DFT results

B2 TiCo by r2SCAN => max. atomic moment 1.40 Bohr magnetons, μ_0M 0.39 T, modulus of the electron spin polarization P(E_F) 66 %, energy of the lowest non-ferromagnetic order relative to the ferromagnetic state 84 meV per magnetic atom
VPd2Au (space group I4/mmm) by r2SCAN => max. atomic moment 2.01 Bohr magnetons, μ_0M 0.00 T, modulus of the electron spin polarization P(E_F) 0.00 %, energy of the lowest non-ferromagnetic order relative to the ferromagnetic state -80 meV per magnetic atom
MnFeTiSb2(PO4)6 (space group P1) by r2SCAN+U (remark: the magnetic order is undecided) => max. atomic moment 4.36 Bohr magnetons, μ_0M 0.24 T, energy of the lowest non-ferromagnetic order relative to the ferromagnetic state -1 meV per magnetic atom
Fe3GaAl2 (space group P4/mmm) by r2SCAN => max. atomic moment 2.53 Bohr magnetons, μ_0M 0.00 T, modulus of the electron spin polarization P(E_F) 0.00 %, energy of the lowest non-ferromagnetic order relative to the ferromagnetic state -123 meV per magnetic atom
FeSbTe (space group P21/c) by r2SCAN => max. atomic moment 1.51 Bohr magnetons, μ_0M 0.00 T, modulus of the electron spin polarization P(E_F) 0.00 %, energy of the lowest non-ferromagnetic order relative to the ferromagnetic state -44 meV per magnetic atom
CaLaMg (space group P4/nmm) by r2SCAN+rVV10 (remark: the magnetic order is undecided) => max. atomic moment 0.16 Bohr magnetons, μ_0M 0.00 T, modulus of the electron spin polarization P(E_F) 0.00 %, energy of the lowest non-ferromagnetic order relative to the ferromagnetic state 0.0 meV per magnetic atom
PrMn2GeSi (space group I4mm) by r2SCAN (remark: 4f moments left out) => max. atomic moment 3.58 Bohr magnetons, μ_0M 0.00 T, modulus of the electron spin polarization P(E_F) 0.00 %, energy of the lowest non-ferromagnetic order relative to the ferromagnetic state -87 meV per magnetic atom
La2V2Ge3 (space group Cmcm) by r2SCAN => max. atomic moment 1.76 Bohr magnetons, μ_0M 0.00 T, modulus of the electron spin polarization P(E_F) 0.00 %